{"compound": "Sr3Ag2Zn2P4", "space_group": "P-3m1", "method": "DFT-HSE06", "theoretical least direct gap [eV]": 0.09, "theoretical band gap with spin-orbit coupling [eV]": 0.07, "theoretical least direct gap with spin-orbit coupling [eV]": 0.09}
{"compound": "tetragonal CaLa2Se4", "space_group": "No. 122", "system": "T = 600 K", "method": "r2SCAN+rVV10", "frequency below which heat is carried (50%) [cm-1]": 44, "frequency below which heat is carried (90%) [cm-1]": 133}
{"compound": "orthorhombic Sc3RhAg2", "space_group": "No. 65", "method": "DFT-r2SCAN", "unscreened plasma energy of free electrons [eV]": 4.76, "least unscreened plasma energy over polarisations [eV]": 4.46, "lowest plasmon [eV]": 11.56, "plasmonic quality −ε1/ε2 at 633 nm": 0.47, "sunlight absorbed by an opaque piece [%]": 40, "daylight through a 10 nm film [%]": 53}
{"compound": "NbCoAs", "space_group": "Pnma", "method": "r2SCAN+SOC", "orbital moments (spins along c, Nb) [μB]": -0.005, "orbital moments (spins along c, Co) [μB]": 0.040, "orbital moments (spins along a, Nb) [μB]": -0.004, "orbital moments (spins along a, Co) [μB]": 0.030}
{"compound": "monoclinic Sr2CoRuO6", "space_group": "No. 12", "method": "DFT-HSE06", "theoretical least direct gap [eV]": 2.17}
{"compound": "triclinic Al2NbVTe6", "space_group": "No. 2", "method": "r2SCAN+rVV10", "largest atomic moment [μB]": 2.18, "magnetisation [T]": 0.01, "lead of parallel spins over the best other order [meV per magnetic atom]": -1}
{"compound": "monoclinic Sr2AcPaP4", "space_group": "No. 10", "method": "r2SCAN+rVV10", "field gradient Vzz (Ac) [×10²¹ V/m²]": 14.5, "field gradient's asymmetry (Ac)": 0.83}
{"compound": "monoclinic Zn23GaCr7TaN32(010) surface", "space_group": "No. 8", "system": "spin polarization neglected", "method": "DFT-r2SCAN", "surface energy [J/m²]": 1.92}
{"compound": "wurtzite GeSi", "space_group": "P63mc", "method": "DFT-r2SCAN", "electrons per atom (filled shells, Ge 4s)": 1.3, "band centre from the valence band top (filled shells, Ge 4s) [eV]": -9.67, "electrons per atom (filled shells, Ge 4p)": 2.8, "band centre from the valence band top (filled shells, Ge 4p) [eV]": -3.98, "electrons per atom (filled shells, Si 3p)": 2.7, "band centre from the valence band top (filled shells, Si 3p) [eV]": -4.04}
{"compound": "orthorhombic TaO2I", "space_group": "No. 63", "method": "r2SCAN+rVV10", "vibrational free energy (50 K) [meV/atom]": 54, "vibrational free energy (100 K) [meV/atom]": 51, "vibrational free energy (200 K) [meV/atom]": 36, "vibrational free energy (298 K) [meV/atom]": 12, "vibrational free energy (600 K) [meV/atom]": -99, "vibrational free energy (1000 K) [meV/atom]": -303}
{"compound": "rhombohedral Mg2ZrSnO6", "space_group": "No. 146", "method": "DFT-r2SCAN", "elastic constant (C15) [GPa]": -3.9}
{"compound": "orthorhombic SrIrGa2", "space_group": "No. 59", "method": "DFT-r2SCAN", "interband ε2 (3 eV)": 9.5, "interband ε2 (5 eV)": 6.9}
{"compound": "monoclinic Hg2GeI6", "space_group": "No. 12", "method": "r2SCAN+rVV10", "energy above hull [meV/atom]": 35, "cohesive energy [eV/atom]": 1.87, "density [g/cm³]": 5.96, "formation energy with spin-orbit coupling [eV/atom]": -0.285}
{"compound": "triclinic Ni2HTeO6", "space_group": "No. 1", "method": "DFT-HSE06", "theoretical band gap [eV]": 2.10}
{"compound": "trigonal AgMgGaF6", "space_group": "No. 163", "method": "DFT-r2SCAN", "strongest infrared line [cm-1]": 429, "strongest infrared line's intensity [km/mol]": 1024, "total infrared intensity [km/mol]": 2007, "highest polar longitudinal frequency [cm-1]": 563}
{"compound": "MgBe2N2(0001) on WSe2(0001)", "method": "r2SCAN+rVV10", "work of separation [J/m²]": 0.397, "shortest distance across [Å]": 3.12, "interface dipole [eV]": -0.00140}